formula & space group & theory & result \\
\hline
Ge3SCl4 & Cc & r2SCAN+rVV10 shifted to the HSE06 gap & refractive index at long wavelengths 2.20; electronic permittivity 4.85; refractive index at 589 nm 2.32; birefringence at long wavelengths 0.188; birefringence at 589 nm 0.243; Abbe number 14 \\
NpTl2F6 & Cmcm & r2SCAN shifted to the HSE06 gap & refractive index at long wavelengths 1.74; electronic permittivity 3.02; refractive index at 589 nm 1.76; birefringence at long wavelengths 0.017; birefringence at 589 nm 0.019; Abbe number 46 \\
C8H6Br2O2 & P21/c & r2SCAN+rVV10 shifted to the HSE06 gap & refractive index at long wavelengths 1.83; electronic permittivity 3.36; refractive index at 589 nm 1.89; birefringence at long wavelengths 0.215; birefringence at 589 nm 0.249; Abbe number 20 \\
AcMoB2O6 & R-3 & r2SCAN+U shifted to the HSE06 gap & refractive index at long wavelengths 1.88; electronic permittivity 3.55; refractive index at 589 nm 1.92; birefringence at long wavelengths 0.077; birefringence at 589 nm 0.084; Abbe number 40 \\
LiFe3Cl8 & C2/m & r2SCAN+U+rVV10 shifted to the HSE06 gap & refractive index at long wavelengths 1.98; electronic permittivity 3.91; refractive index at 589 nm 2.02; birefringence at long wavelengths 0.123; birefringence at 589 nm 0.221; onset of direct absorption at 1 per μm 1.77 eV \\
VPrO4 & I41/amd & r2SCAN shifted to the HSE06 gap & refractive index at long wavelengths 2.00; electronic permittivity 4.00; refractive index at 589 nm 2.05; birefringence at long wavelengths 0.162; birefringence at 589 nm 0.176; Abbe number 29 \\
Al2SrSe4 & Cccm & r2SCAN+rVV10 shifted to the HSE06 gap & refractive index at long wavelengths 2.27; electronic permittivity 5.16; refractive index at 589 nm 2.37; birefringence at long wavelengths 0.097; birefringence at 589 nm 0.112; Abbe number 19 \\
VAgTl2Cl6 & C2/m & r2SCAN+U+rVV10 shifted to the HSE06 gap & refractive index at long wavelengths 1.97; electronic permittivity 3.89; refractive index at 589 nm 2.04; birefringence at long wavelengths 0.035; birefringence at 589 nm 0.056; onset of direct absorption at 1 per μm 2.72 eV \\
K2IrI6O18 & R-3 & r2SCAN shifted to the HSE06 gap & refractive index at long wavelengths 2.09; electronic permittivity 4.37; refractive index at 589 nm 2.18; birefringence at long wavelengths 0.011; birefringence at 589 nm 0.017; onset of direct absorption at 1 per μm 2.39 eV \\
Pu3K2Cl8 & C2/m & r2SCAN+rVV10 shifted to the HSE06 gap & refractive index at long wavelengths 2.93; electronic permittivity 8.56; refractive index at 589 nm 1.50; birefringence at long wavelengths 1.843; birefringence at 589 nm 0.615; onset of direct absorption at 1 per μm 0.52 eV \\
C10H11ClN2O2S & P-1 & r2SCAN+rVV10 shifted to the HSE06 gap & refractive index at long wavelengths 1.80; electronic permittivity 3.24; refractive index at 589 nm 1.86; birefringence at long wavelengths 0.402; birefringence at 589 nm 0.471; Abbe number 17 \\
Ag2CuHgCl6 & P1 & r2SCAN+rVV10 shifted to the HSE06 gap & refractive index at long wavelengths 2.11; electronic permittivity 4.43; refractive index at 589 nm 2.48; birefringence at long wavelengths 0.228; birefringence at 589 nm 0.652; onset of direct absorption at 1 per μm 2.16 eV \\